crystal & symmetry & theory & remark & result \\
\hline
tetragonal InAgS$_2$ & - & r2SCAN & - & unit cell volume (Z = 4) 393.4 Å³ \\
normal spinel In$_2$MgO$_4$ & - & PBE & - & volume of the conventional unit cell 758.4 Å³; number of formula units Z 8 \\
CoPdSi4 & R-3m & PET-OMat-S (machine-learned potential) & doubtful: it relaxed to a cell whose proportions differ from the given one's by over 8% & unit cell volume (hexagonal axes) 520.6 Å³; number of formula units Z 6 \\
Al$_6$PdLa$_2$ & P$\bar{3}$m1 & PET-MAD-S 1.6 (machine-learned potential) & - & unit cell volume (Z = 1) 187.5 Å³ \\
AlInHgTe$_4$ & I$\bar{4}$ & HSE06+D3 & - & cell volume V 443.9 Å³; number of formula units Z 2; volume per atom 31.71 Å³ \\
AlHf & Pm$\bar{3}$m & r2SCAN & - & unit cell volume 37.14 Å³; number of atoms in the cell 2 \\
ZnCdTe$_2$ & R3m & r2SCAN+D3 & - & unit cell volume (hexagonal axes) 375.2 Å³; number of formula units Z 3; volume per atom 31.27 Å³ \\
NbW3S8 & Imm2 & GFN1-xTB (tight binding) & - & unit cell volume (Z = 2) 405.3 Å³; volume per atom 16.89 Å³ \\
CoNi5 & P-62m & r2SCAN & - & unit cell volume (6 atoms) 63.24 Å³; volume per atom 10.54 Å³ \\
SnZr$_3$ & P6$_3$/mmc & r2SCAN+SOC & - & cell volume V 178.5 Å³; number of atoms in the cell 8; volume per atom 22.31 Å³ \\
Rb4LiNp3O12 & I4/mmm & r2SCAN+U & - & cell volume (Z = 2) 639.6 Å³; volume per atom 15.99 Å³ \\
K2Ag3Pb2O6 & P-31m & r2SCAN & - & cell volume V 219.7 Å³; number of formula units Z 1 \\
Os & P6$_3$/mmc & PET-OMat-S (machine-learned potential) & - & conventional cell volume 28.72 Å³; number of atoms in the cell 2 \\
Ga$_3$AlPAs$_3$ & Pm & PBEsol & - & cell volume 176.7 Å³; number of formula units Z 1 \\
L12 Pt$_3$Y & Pm$\bar{3}$m & r2SCAN & - & unit cell volume (Z = 1) 68.94 Å³ \\
1T-TaS$_2$ & P$\bar{3}$m1 & r2SCAN+D3(BJ) & - & volume of the unit cell 58.03 Å³; number of formula units Z 1; volume per atom 19.34 Å³ \\
ZrTl$_2$Br$_6$ & C2/m & PET-MAD-S 1.6 (machine-learned potential) & - & unit-cell volume 598.3 Å³; number of formula units Z 2 \\
ZnMgSi$_2$O$_6$ & R3 & MACE-MPA-0 (machine-learned potential) & - & cell volume (hexagonal axes) 273.0 Å³; number of formula units Z 3 \\
Ag2InBO4 & I-4 & SevenNet-0 (machine-learned potential) & - & volume of the conventional unit cell 207.8 Å³; number of atoms in the cell 16; volume per atom 12.99 Å³ \\
AuPd$_2$ & Immm & PET-MAD-S 1.6 (machine-learned potential) & - & unit-cell volume 95.30 Å³; number of formula units Z 2 \\
Sc3As2 & R-3m & PET-OMat-S (machine-learned potential) & - & unit cell volume (hexagonal axes, Z = 3) 343.9 Å³ \\
Re$_2$VNb & Fm$\bar{3}$m & OFR2 & - & cell volume V 237.8 Å³; number of atoms in the cell 16 \\
NbSi$_4$C$_5$ & P3m1 & PET-OMAD-S (machine-learned potential) & - & unit cell volume (10 atoms) 110.8 Å³; volume per atom 11.08 Å³ \\
rock-salt BaO & - & optB88-vdW & - & unit cell volume 170.2 Å³; number of atoms in the cell 8 \\
SnY$_3$C & Pm$\bar{3}$m & r2SCAN & - & cell volume V 116.7 Å³; number of atoms in the cell 5; volume per atom 23.34 Å³ \\
ThPt & Pm-3m & PBE & - & conventional cell volume 47.90 Å³; number of atoms in the cell 2 \\
W$_3$B$_4$ & P$\bar{4}$m2 & r2SCAN & - & conventional cell volume 67.69 Å³; number of formula units Z 1 \\
MoNbO$_2$ & Pm & r2SCAN & - & unit cell volume 456.1 Å³; number of formula units Z 9 \\
PuPa$_2$K$_3$Te$_6$ & C2/m & r2SCAN+rVV10 & - & cell volume V 862.8 Å³; number of formula units Z 2 \\
Co2MnIn & Fm-3m & r2SCAN & - & cell volume V (16 atoms) 216.5 Å³; volume per atom 13.53 Å³ \\
Ni$_2$SrSi$_2$N & Fmmm & r2SCAN & - & unit cell volume (Z = 4) 347.0 Å³ \\
NiAl$_2$Si & P6$_3$/mmc & PBEsol & - & volume of the conventional unit cell (8 atoms) 111.4 Å³ \\